When CsH2PO4 (P21/m) is measured, the refractive index is 1.508 (at 589 nm, least principal value, optical microscopy). At the r2SCAN meta-GGA level, ferroelectric caesium dihydrogen phosphate shows a refractive indices for light polarised (along b) of 1.510, a refractive indices for light polarised (at θ = 1° from z and φ = 180° from x) of 1.517 and a refractive indices for light polarised (at θ = 89° from z and φ = 0° from x) of 1.535.

At the r2SCAN meta-GGA level, SrInAlF6 (space group P312, No. 149) shows a refractive indices for light polarised (across c) of 1.529 and a refractive indices for light polarised (along c) of 1.511.

At the r2SCAN meta-GGA level, Mg2AsN3 (space group Cmc21) shows a refractive indices for light polarised (along a) of 2.077, a refractive indices for light polarised (along b) of 2.075 and a refractive indices for light polarised (along c) of 2.144.

According to r2SCAN meta-GGA, Ba2S3 (space group I41md) has a refractive indices for light polarised (across c) of 2.232 and a refractive indices for light polarised (along c) of 2.174.

At the r2SCAN meta-GGA level, strontium dithionate (SrS2O6) (space group R3, No. 146) shows a refractive indices for light polarised (across c) of 1.479 and a refractive indices for light polarised (along c) of 1.464.

At the r2SCAN meta-GGA level, MgGaAlTe3Se (space group P1, No. 1) shows a refractive indices for light polarised (at θ = 74° from z and φ = −97° from x) of 2.555, a refractive indices for light polarised (at θ = 72° from z and φ = −2° from x) of 2.580 and a refractive indices for light polarised (at θ = 24° from z and φ = 133° from x) of 2.642.

According to r2SCAN meta-GGA, C5H9N2O8Y (space group C222_1, No. 20) has a refractive indices for light polarised (along a) of 1.574, a refractive indices for light polarised (along b) of 1.611 and a refractive indices for light polarised (along c) of 1.537.

At the r2SCAN meta-GGA level, CaScAlSiO6 (space group C2, No. 5) shows a refractive indices for light polarised (at θ = 77° from z and φ = 180° from x) of 1.771, a refractive indices for light polarised (along b) of 1.782 and a refractive indices for light polarised (at θ = 13° from z and φ = 0° from x) of 1.792.

At the r2SCAN meta-GGA level, WMo3Se2S6 (space group P3m1) shows a refractive indices for light polarised (across c) of 3.845 and a refractive indices for light polarised (along c) of 2.437.

According to r2SCAN meta-GGA, In2AlN3 (space group Cmc2_1, No. 36) has a refractive indices for light polarised (along a) of 2.459, a refractive indices for light polarised (along b) of 2.462 and a refractive indices for light polarised (along c) of 2.480.

According to r2SCAN meta-GGA, P-phase copper(I) tetrathiomolybdate has a refractive indices for light polarised (across c) of 2.687 and a refractive indices for light polarised (along c) of 2.170.

At the r²SCAN and r²SCAN+rVV10 level, I-copper tungsten sulfide (space group I-42m, No. 121) shows a refractive indices for light polarised (across c) of 2.652 and a refractive indices for light polarised (along c) of 2.204.

According to r²SCAN and r²SCAN+rVV10, BaP (space group P-62m) has a refractive indices for light polarised (across c) of 2.540 and a refractive indices for light polarised (along c) of 2.919.

At the r2SCAN meta-GGA level, ZnAl2TeSe3 (space group P1, No. 1) shows a refractive indices for light polarised (at θ = 65° from z and φ = 41° from x) of 2.465, a refractive indices for light polarised (at θ = 67° from z and φ = −61° from x) of 2.479 and a refractive indices for light polarised (at θ = 35° from z and φ = 172° from x) of 2.488.

At the r2SCAN meta-GGA level, Ba3Pb2(BO3)3Cl (space group C222_1, No. 20) shows a refractive indices for light polarised (along a) of 1.897, a refractive indices for light polarised (along b) of 1.891 and a refractive indices for light polarised (along c) of 1.876.

According to r2SCAN meta-GGA, orthorhombic silicon monophosphide has a refractive indices for light polarised (along a) of 3.113, a refractive indices for light polarised (along b) of 3.001 and a refractive indices for light polarised (along c) of 2.577.